Calculated properties

Th3N4 [R-3m] by DFT (r2SCAN) => rms displacement along one axis at 0 K (Th) 0.028 Å, rms displacement along one axis at 0 K (N) 0.062 Å
Sc₄P₃Se [Cmmm] by DFT (r2SCAN) => phonon-limited resistivity at 300 K 15.0 μΩ cm
Ba₃PtP [P2₁/c] by r²SCAN+rVV10 => volume 34.3 Å³/atom
Ca₂LaY [P4mm] by HISS => calculated band gap 0.00 eV
PtZn2Ga [C2/m] by DFT (r2SCAN) => mean Bader charge (Pt) -1.20 e, mean Bader charge (Zn) 0.41 e, mean Bader charge (Ga) 0.38 e
Ti₄Co₃IrAs₄ [P-43m] by DFT-PBEsol (remark: doubtful: two programs disagree under PBEsol) => extinction coefficient at 589 nm 1.488
Sr₂Hf₃O₈ [C2/m] by DFT (r2SCAN) (remark: without LO-TO splitting) => highest zone-center phonon frequency 662 cm-1
Rb₃CuHg₂F₉ [C2/m] by r²SCAN shifted to the HSE06 gap => refractive index at long wavelengths 1.61, electronic permittivity 2.59, refractive index at 589 nm 1.64, birefringence at long wavelengths 0.016, birefringence at 589 nm 0.020, Abbe number 28
CaCoTa₂N₄ [Cmcm] by DFT (r2SCAN) => quadrupole coupling size (Co) 54.5 MHz, highest NQR line (Co) 11.6 MHz, field gradient Vzz (Ta) -6.58 ×10²¹ V/m², field gradient's asymmetry (Ta) 0.90, quadrupole coupling size (Ta) 504 MHz, highest NQR line (Ta) 98.6 MHz
Zr₃Ti₃NiAs₂ [P-62m] by DFT (r2SCAN) => mean Bader basin volume (Zr) 16.4 Å³, mean Bader basin volume (Ti) 12.7 Å³, mean Bader basin volume (Ni) 21.4 Å³, mean Bader basin volume (As) 24.4 Å³
P6₃/mmc AuSn(0001) grown on R-3m YOF(0001) by r²SCAN+rVV10 => shortest distance across 3.04 Å, interface dipole 0.294 eV
Ti2Pt2GaBi [I-42d], (112) surface, ending in Ti over Ti and Pt, from the bulk band edges by hybrid DFT (HSE06) => surface ionization energy 4.18 eV
YRuGa3 [Pm-3m] by DFT (r2SCAN) (remark: metallic, and in good metals electrons carry most of the heat) => bulk over shear modulus 1.84, longitudinal sound speed 5.23 km/s, transverse sound speed 2.94 km/s, mean sound speed 3.27 km/s, Debye temperature 376 K, minimum lattice thermal conductivity 0.92 W/(m K)
La₃Rh₇Pd₂ [R-3m] by DFT (r2SCAN) (remark: metallic, and in good metals electrons carry most of the heat) => bulk over shear modulus 3.29, longitudinal sound speed 4.60 km/s, transverse sound speed 2.14 km/s, mean sound speed 2.41 km/s, Debye temperature 273 K, minimum lattice thermal conductivity 0.71 W/(m K)
La3AlO [Pm-3m] by DFT (r2SCAN) => electron-phonon coupling constant λ 0.294, electrons' mean free path at 300 K 8.468 nm
Ti2ZnGe3 [Amm2], -2% biaxial strain in the (100) plane by DFT (r2SCAN) => longest distance from Ti to its first shell of neighbours 3.200 Å, strain normal to the (100) plane 1.403 %